NiCo2Mn3P6O24 in P1, triclinic by r²SCAN+U => mean Bader atomic volume of nickel 8.3 Å^3, mean Bader atomic volume of cobalt 10.5 Å^3, mean Bader atomic volume of manganese 6.6 Å^3, mean Bader atomic volume of phosphorus 2.8 Å^3, mean Bader atomic volume of oxygen 14.4 Å^3
Nb3TiZr3N8 in R-3m, rhombohedral by DFT-r2SCAN => mean Bader atomic volume of zirconium 10.9 Å^3, mean Bader atomic volume of titanium 7.5 Å^3, mean Bader atomic volume of niobium 11.1 Å^3, mean Bader atomic volume of nitrogen 12.5 Å^3
Ni6La12Sb in Im-3, cubic by DFT-r2SCAN => mean Bader atomic volume of lanthanum 28.8 Å^3, mean Bader atomic volume of nickel 23.1 Å^3, mean Bader atomic volume of antimony 47.6 Å^3
Rb2B12H12 in Fm-3 by DFT-r2SCAN => mean Bader atomic volume of rubidium 27.7 Å^3, mean Bader atomic volume of boron 6.7 Å^3, mean Bader atomic volume of hydrogen 11.5 Å^3
ordered Cs0.5Na0.5BF4 in R-3, rhombohedral by DFT-r2SCAN => mean Bader atomic volume of cesium 35.4 Å^3, mean Bader atomic volume of sodium 8.3 Å^3, mean Bader atomic volume of boron 1.0 Å^3, mean Bader atomic volume of fluorine 16.6 Å^3
Ti10Ge3Si3 in P-62m by DFT-r2SCAN => mean Bader atomic volume of titanium 11.7 Å^3, mean Bader atomic volume of germanium 22.3 Å^3, mean Bader atomic volume of silicon 22.4 Å^3
AlCuPtSc in F-43m, cubic by DFT-r2SCAN => mean Bader atomic volume of scandium 9.7 Å^3, mean Bader atomic volume of platinum 27.4 Å^3, mean Bader atomic volume of copper 15.8 Å^3, mean Bader atomic volume of aluminum 8.6 Å^3
CrN in Cmcm, orthorhombic by DFT-r2SCAN => mean Bader atomic volume of chromium 7.6 Å^3, mean Bader atomic volume of nitrogen 10.1 Å^3
Mn2SrAsP in I4mm, tetragonal by DFT-r2SCAN => mean Bader atomic volume of strontium 19.8 Å^3, mean Bader atomic volume of manganese 13.2 Å^3, mean Bader atomic volume of arsenic 29.8 Å^3, mean Bader atomic volume of phosphorus 27.7 Å^3
Co2CdCsCl8 in P-1, triclinic by r²SCAN+U+rVV10 => mean Bader atomic volume of cesium 36.0 Å^3, mean Bader atomic volume of cadmium 15.8 Å^3, mean Bader atomic volume of cobalt 12.1 Å^3, mean Bader atomic volume of chlorine 29.7 Å^3
C15H11BrF3NO2S in P21, monoclinic by r²SCAN+rVV10 => mean Bader atomic volume of fluorine 15.8 Å^3
Pd2Sr6O in P21/c, monoclinic by DFT-r2SCAN => mean Bader atomic volume of strontium 26.2 Å^3, mean Bader atomic volume of palladium 56.5 Å^3, mean Bader atomic volume of oxygen 18.5 Å^3
ScMnNi in Imma by DFT-r2SCAN => mean Bader atomic volume of scandium 11.6 Å^3, mean Bader atomic volume of manganese 16.0 Å^3, mean Bader atomic volume of nickel 17.5 Å^3
Er2SmCs3S6 in C2/m, monoclinic by r²SCAN+rVV10 => mean Bader atomic volume of cesium 34.8 Å^3, mean Bader atomic volume of samarium 17.9 Å^3, mean Bader atomic volume of erbium 15.1 Å^3, mean Bader atomic volume of sulfur 31.8 Å^3
C8H24Cu5N34 in P-1 by r²SCAN+rVV10 => mean Bader atomic volume of copper 10.3 Å^3, mean Bader atomic volume of carbon 8.3 Å^3, mean Bader atomic volume of nitrogen 13.1 Å^3, mean Bader atomic volume of hydrogen 5.9 Å^3
double perovskite NbDySr2O6 by DFT-r2SCAN => mean Bader atomic volume of strontium 16.5 Å^3, mean Bader atomic volume of dysprosium 13.1 Å^3, mean Bader atomic volume of niobium 8.8 Å^3, mean Bader atomic volume of oxygen 14.3 Å^3
RhMnTiHf in P4mm, tetragonal by DFT-r2SCAN => mean Bader atomic volume of hafnium 13.3 Å^3, mean Bader atomic volume of titanium 9.9 Å^3, mean Bader atomic volume of manganese 16.5 Å^3, mean Bader atomic volume of rhodium 20.4 Å^3
Al3DyCl12 in P3112, trigonal by r²SCAN+rVV10 => mean Bader atomic volume of dysprosium 14.9 Å^3, mean Bader atomic volume of aluminum 4.6 Å^3, mean Bader atomic volume of chlorine 33.5 Å^3
Cu9CaGe4 in I4/mcm, tetragonal by DFT-r2SCAN => mean Bader atomic volume of calcium 14.3 Å^3, mean Bader atomic volume of copper 12.8 Å^3, mean Bader atomic volume of germanium 17.0 Å^3
AmCePo6 in Amm2, orthorhombic by r²SCAN+rVV10 => mean Bader atomic volume of cerium 22.6 Å^3, mean Bader atomic volume of americium 23.5 Å^3, mean Bader atomic volume of polonium 38.1 Å^3
InPdRhLi in F-43m, cubic by DFT-r2SCAN => mean Bader atomic volume of lithium 3.1 Å^3, mean Bader atomic volume of rhodium 20.8 Å^3, mean Bader atomic volume of palladium 20.2 Å^3, mean Bader atomic volume of indium 15.9 Å^3
IrCa6Te2 in P-62m, hexagonal by r²SCAN+rVV10 => mean Bader atomic volume of calcium 16.6 Å^3, mean Bader atomic volume of iridium 62.3 Å^3, mean Bader atomic volume of tellurium 51.1 Å^3
Ba4SbTe2I in P2/m, monoclinic by r²SCAN+rVV10 => mean Bader atomic volume of barium 30.4 Å^3, mean Bader atomic volume of antimony 60.8 Å^3, mean Bader atomic volume of tellurium 57.1 Å^3, mean Bader atomic volume of iodine 53.7 Å^3
SnLaCa in P4/nmm, tetragonal by DFT-r2SCAN => mean Bader atomic volume of calcium 16.7 Å^3, mean Bader atomic volume of lanthanum 31.0 Å^3, mean Bader atomic volume of tin 52.1 Å^3